{"formula": "largely disordered MgRu on top of Al₂O₃, with 4.5 interfacial O atoms per nm²", "xc": "r2SCAN with HSE06 band edges", "remark": "a learned potential made the glass; doubtful", "ΦBp [eV]": 4.811}
{"formula": "Ti₀.₈Y₀.₂O₁.₉ on top of ML MoS₂", "xc": "r2SCAN with hybrid band edges", "remark": "a learned potential made the glass; this method failed its lab check", "Ev(MoS₂) - Ev(Ti₀.₈Y₀.₂O₁.₉) [eV]": 1.788}
{"formula": "Ta(110)–ML PbI₂ interface", "xc": "r2SCAN+rVV10 with HSE06 band edges", "remark": "the sheet didn't stay whole; this method failed a lab check: a barrier's change between two contacts, against spectra", "ΦBp [eV]": 1.632}
{"formula": "Nb(110)–ML BiOI interface", "xc": "r2SCAN+rVV10 with HSE06 band edges", "remark": "the sheet didn't stay whole; this method failed a lab check: a barrier's change between two contacts, against spectra", "ΦBp [eV]": 2.71}